DFT results

Within r2SCAN with HSE06 band edges, a N_Se center in FeSbSe (#14) is found to have a transition level above valence band (+3/+2) of 0.28 eV and a transition level below conduction band (+3/+2) of 0.89 eV.
Within r2SCAN with HSE06 band edges, Tb at the Pd position in rhombohedral ZnPdF₆ (R-3) (remark: further charges may be stable; 4f levels left out) is found to have a transition level above valence band (0/-1) of 1.13 eV and a transition level below conduction band (0/-1) of 2.74 eV.
A Si_Ga center in Ga₃ZnON₃ (#1) (on the 1a site, fractional coordinates 0.16, 0.83, 0.75) was studied in DD-RSH-CAM (remark: further charges may be stable), where its transition level above valence band (+1/0) equals 3.18 eV and its transition level below conduction band (+1/0) equals 0.03 eV.
Within DD-RSH-CAM, a V_Ba center in Ba₃BO₃As (#194) (Wyckoff position 4f (1/3, 2/3, 0.6)) (remark: further charges may be stable) is found to have a transition level above valence band (-1/-2) of 0.66 eV and a transition level below conduction band (-1/-2) of 2.21 eV.
Within r2SCAN with HSE06 band edges, a Hfᵢ center in Hf₂CN₄ (#164) is found to have a transition level above valence band (-1/-2) of 3.08 eV, a transition level below conduction band (-1/-2) of 0.47 eV, a transition level above valence band (-2/-3) of 3.47 eV and a transition level below conduction band (-2/-3) of 0.07 eV.
F on O's site in Cd2OSe (I-42d) was studied in HSE, where its transition level above valence band (+1/0) equals 0.84 eV and its transition level below conduction band (+1/0) equals 0.00 eV.
Li on Mg's site in BaMgTe2 (Pnma) was studied in DD-RSH-CAM (remark: further charges may be stable), where its transition level above valence band (0/-1) equals 0.42 eV and its transition level below conduction band (0/-1) equals 1.85 eV.
Within HSE, a V_Mg center in double perovskite MgLa₂GeO₆ (remark: further charges may be stable) is found to have a transition level above valence band (+4/+2) of 0.55 eV, a transition level below conduction band (+4/+2) of 5.44 eV, a transition level above valence band (+2/-2) of 1.10 eV and a transition level below conduction band (+2/-2) of 4.89 eV.
A V_In center in Ga₂InSb₃ (#9) was studied in r2SCAN+rVV10 with HSE06 band edges, where its transition level above valence band (0/-1) equals 0.19 eV, its transition level below conduction band (0/-1) equals 0.46 eV, its transition level above valence band (-1/-3) equals 0.31 eV and its transition level below conduction band (-1/-3) equals 0.34 eV.
An Oᵢ center in inverse spinel SnZn₂O₄ (#74) was studied in HSE, where its transition level above valence band (+1/0) equals 0.89 eV and its transition level below conduction band (+1/0) equals 1.92 eV.
Interstitial Se in Mg3HgSe4 (Pmn21) was studied in r2SCAN+rVV10 with HSE06 band edges (remark: further charges may be stable), where its transition level above valence band (+2/0) equals 0.50 eV, its transition level below conduction band (+2/0) equals 2.07 eV, its transition level above valence band (0/-2) equals 2.53 eV and its transition level below conduction band (0/-2) equals 0.04 eV.
Within r²SCAN, a B_Si center in amorphous O₀.₆₆₆₇Si₀.₃₃₃₃ (site-averaged) (remark: the same calculation in HSE06 failed its lab check; a learned potential made the glass) is found to have a transition level above valence band (0/-1) of 1.58 eV.